formula & symmetry & functional & cell volume V [Å³] & number of atoms in the cell \\
\hline
cubic SnCaNaK & #216 & r2SCAN & 490.9 & 16 \\